Within DFT (r2SCAN), AuFe$_{2}$Zr$_{5}$ (I4/mcm, no. 140) is found to have a mean Bader basin volume (Zr) of 16.7 Å³, a mean Bader basin volume (Fe) of 21.0 Å³ and a mean Bader basin volume (Au) of 28.9 Å³. Within DFT (r2SCAN), Sc6PdCu2 (Immm) is found to have a mean Bader basin volume (Sc) of 15.3 Å³, a mean Bader basin volume (Pd) of 36.9 Å³ and a mean Bader basin volume (Cu) of 24.9 Å³. Within DFT (r2SCAN), AlZr$_{2}$Y (Cmcm, no. 63) is found to have a mean Bader basin volume (Y) of 19.2 Å³, a mean Bader basin volume (Zr) of 22.2 Å³ and a mean Bader basin volume (Al) of 34.9 Å³. Ga$_{2}$InZnBa (Imm2, no. 44) was studied in DFT (r2SCAN), where its mean Bader basin volume (Ba) equals 26.9 Å³, its mean Bader basin volume (Zn) equals 20.1 Å³, its mean Bader basin volume (In) equals 25.4 Å³ and its mean Bader basin volume (Ga) equals 23.3 Å³. Within DFT (r2SCAN), In$_{2}$Ag$_{5}$O$_{6}$ (P$\bar{3}$1m, no. 162) is found to have a mean Bader basin volume (Ag) of 17.5 Å³, a mean Bader basin volume (In) of 11.6 Å³ and a mean Bader basin volume (O) of 12.2 Å³. Within DFT (r2SCAN), Ta2GaC (R-3m) is found to have a mean Bader basin volume (Ta) of 13.7 Å³, a mean Bader basin volume (Ga) of 19.2 Å³ and a mean Bader basin volume (C) of 10.9 Å³. Sc6SnP2Se3 (C2/m) was studied in DFT (r2SCAN), where its mean Bader basin volume (Sc) equals 11.4 Å³, its mean Bader basin volume (Sn) equals 34.0 Å³, its mean Bader basin volume (P) equals 28.5 Å³ and its mean Bader basin volume (Se) equals 30.0 Å³. MgPd3Pt2 (P21/m) was studied in DFT (r2SCAN), where its mean Bader basin volume (Mg) equals 5.2 Å³, its mean Bader basin volume (Pd) equals 16.1 Å³ and its mean Bader basin volume (Pt) equals 18.6 Å³. Within DFT (r2SCAN), Ba8Rh2Pd (C2/m) is found to have a mean Bader basin volume (Ba) of 44.9 Å³, a mean Bader basin volume (Rh) of 42.5 Å³ and a mean Bader basin volume (Pd) of 46.3 Å³. LaNi3CuAl (P-6m2) was studied in DFT (r2SCAN), where its mean Bader basin volume (La) equals 20.5 Å³, its mean Bader basin volume (Ni) equals 16.2 Å³, its mean Bader basin volume (Cu) equals 13.1 Å³ and its mean Bader basin volume (Al) equals 8.1 Å³. Within DFT (r2SCAN), Ba3Ti2O7 (I4/mmm) is found to have a mean Bader basin volume (Ba) of 22.1 Å³, a mean Bader basin volume (Ti) of 7.0 Å³ and a mean Bader basin volume (O) of 13.0 Å³. Within DFT (r2SCAN), VAgCeO$_{5}$ (C2/c, no. 15) is found to have a mean Bader basin volume (Ag) of 22.8 Å³, a mean Bader basin volume (Ce) of 16.1 Å³, a mean Bader basin volume (V) of 7.7 Å³ and a mean Bader basin volume (O) of 17.3 Å³. Within DFT (r2SCAN), huntite-type gadolinium gallium borate is found to have a mean Bader basin volume (Gd) of 14.4 Å³, a mean Bader basin volume (Ga) of 6.9 Å³, a mean Bader basin volume (B) of 1.4 Å³ and a mean Bader basin volume (O) of 12.7 Å³. Within DFT (r2SCAN), CuIr$_{2}$B$_{2}$ (I4/mmm, no. 139) is found to have a mean Bader basin volume (Ir) of 16.2 Å³, a mean Bader basin volume (Cu) of 10.7 Å³ and a mean Bader basin volume (B) of 5.5 Å³. Within DFT (r2SCAN), Sc$_{2}$Y$_{4}$La (P1, no. 1) is found to have a mean Bader basin volume (La) of 36.6 Å³, a mean Bader basin volume (Y) of 29.6 Å³ and a mean Bader basin volume (Sc) of 33.6 Å³. Within DFT (r2SCAN), Mo$_{4}$Ta (I4/mmm, no. 139) is found to have a mean Bader basin volume (Ta) of 15.3 Å³ and a mean Bader basin volume (Mo) of 16.3 Å³. Within DFT (r2SCAN), CrW$_{4}$V$_{4}$ (I4/mmm, no. 139) is found to have a mean Bader basin volume (V) of 11.4 Å³, a mean Bader basin volume (W) of 17.7 Å³ and a mean Bader basin volume (Cr) of 11.1 Å³. Sn$_{6}$Ni$_{5}$Mg$_{4}$ (R3m, no. 160) was studied in DFT (r2SCAN), where its mean Bader basin volume (Mg) equals 6.2 Å³, its mean Bader basin volume (Ni) equals 19.7 Å³ and its mean Bader basin volume (Sn) equals 26.4 Å³. Within DFT (r2SCAN), Sn$_{2}$Ti$_{5}$C$_{3}$ (R$\bar{3}$m, no. 166) is found to have a mean Bader basin volume (Ti) of 9.4 Å³, a mean Bader basin volume (Sn) of 25.7 Å³ and a mean Bader basin volume (C) of 13.5 Å³. Within DFT (r2SCAN), Cu13Ga2 (P-1) is found to have a mean Bader basin volume (Cu) of 11.7 Å³ and a mean Bader basin volume (Ga) of 12.7 Å³. Within r2SCAN+rVV10, BaLiCsBr$_{4}$ (P2$_{1}$/m, no. 11) is found to have a mean Bader basin volume (Cs) of 40.2 Å³, a mean Bader basin volume (Li) of 3.5 Å³, a mean Bader basin volume (Ba) of 27.7 Å³ and a mean Bader basin volume (Br) of 42.3 Å³. ZnIr$_{2}$Ni (C2/m, no. 12) was studied in DFT (r2SCAN), where its mean Bader basin volume (Ni) equals 10.6 Å³, its mean Bader basin volume (Ir) equals 16.1 Å³ and its mean Bader basin volume (Zn) equals 10.3 Å³. Within r2SCAN+rVV10, C$_{2}$H$_{8}$N$_{6}$O$_{2}$ (Pna2$_{1}$, no. 33) is found to have a mean Bader basin volume (C) of 3.8 Å³, a mean Bader basin volume (H) of 3.2 Å³, a mean Bader basin volume (O) of 16.0 Å³ and a mean Bader basin volume (N) of 13.4 Å³. Li2MgIn (Fm-3m) was studied in DFT (r2SCAN), where its mean Bader basin volume (Li) equals 3.7 Å³, its mean Bader basin volume (Mg) equals 13.3 Å³ and its mean Bader basin volume (In) equals 53.6 Å³.